First-principles data

PtCo$_{3}$Ir in #160
functional: r²SCAN
remark: another spin order may be lower
total spin moment: 6.64 μB/formula unit

TaCrO$_{4}$ in #63
functional: r²SCAN
remark: another spin order may be lower
total spin moment: 3.0 μB/formula unit

yttrium scandium gallium garnet (Ga$_{3}$Sc$_{2}$Y$_{3}$O$_{12}$)
functional: HSE06
total spin moment: 0.00 μB/formula unit

CoTa in #123
functional: GGA-PBEsol
remark: not the ground state
total spin moment: 1.65 μB/formula unit

Mn$_{2}$CaN$_{2}$ in #164
functional: r2SCAN+rVV10
total spin moment: 0.00 μB/formula unit

Ti$_{8}$Cu$_{6}$LaO$_{24}$ in #47
functional: r²SCAN
remark: the magnetic order is undecided
total spin moment: 1.00 μB/formula unit

CuRbSe$_{2}$ in #63
functional: r²SCAN
total spin moment: 0.00 μB/formula unit

Ba$_{3}$SnP$_{8}$F$_{48}$ in #8
functional: HSE06+D3
total spin moment: 0.00 μB/formula unit

Mn$_{2}$LaPN in #63
functional: r²SCAN
total spin moment: 0.00 μB/formula unit

SnTi$_{2}$O$_{6}$ in #162
functional: GGA-PBEsol
total spin moment: 0.00 μB/formula unit

SiPN3 in Cc
functional: r²SCAN
total spin moment: 0.00 μB/formula unit

Ni$_{15}$La$_{48}$N in #8
functional: r²SCAN
remark: the magnetic order is undecided
total spin moment: 0.47 μB/formula unit

BeLuCsTe$_{3}$ in #63
functional: r2SCAN+rVV10
total spin moment: 0.00 μB/formula unit

Zr$_{3}$Y$_{4}$O$_{12}$ in #2
functional: r²SCAN
total spin moment: 0.00 μB/formula unit

ScHo$_{3}$S$_{6}$ in #148
functional: r2SCAN+rVV10
remark: 4f moments left out
total spin moment: 0.00 μB/formula unit

Ga$_{2}$AlPtEu in #5
functional: GGA-PBEsol
remark: another spin order may be lower
total spin moment: 6.84 μB/formula unit

Ru$_{2}$PrSi$_{2}$ in #139
functional: r²SCAN
remark: 4f moments left out
total spin moment: 0.00 μB/formula unit

Co$_{3}$Cu$_{5}$O$_{8}$ in #166
functional: r²SCAN
total spin moment: 0.00 μB/formula unit

Pd5Mn in Cmmm
functional: HSE06
total spin moment: 6.06 μB/formula unit

ScVCrB6 in Pmma
functional: GGA-PBE
total spin moment: 0.00 μB/formula unit

Pr$_{2}$Be$_{2}$GeO$_{7}$ in #113
functional: TM
remark: not the ground state
total spin moment: 4.00 μB/formula unit

YBaHO$_{2}$ in #154
functional: r²SCAN
total spin moment: 0.00 μB/formula unit

ZnPtTi$_{2}$ in #139
functional: r²SCAN
total spin moment: 0.00 μB/formula unit

NbDyO$_{4}$ in #15
functional: HSEsol
remark: other calculations of this phase find no net moment
total spin moment: 5.00 μB/formula unit

TaIr4Ge in C222
functional: r²SCAN
total spin moment: 0.00 μB/formula unit

Sn2NbCl8 in C2/m
functional: r2SCAN+rVV10
total spin moment: 0.00 μB/formula unit

Au$_{2}$VTa$_{2}$ in #139
functional: r²SCAN
total spin moment: 0.00 μB/formula unit

Y$_{2}$GeI$_{2}$ in #166
functional: optB86b-vdW
total spin moment: 0.00 μB/formula unit

CrAlO2Cl2 in Pmm2
functional: LDA+U
remark: other calculations of this phase find no net moment
total spin moment: 3.0 μB/formula unit

MgPdTeO6 in P321
functional: r²SCAN
total spin moment: 0.00 μB/formula unit

RhSbS in #198
functional: r2SCAN+D4
total spin moment: 0.00 μB/formula unit

Tc$_{2}$MnBaO$_{6}$ in #26
functional: r2SCAN+U
total spin moment: 0.00 μB/formula unit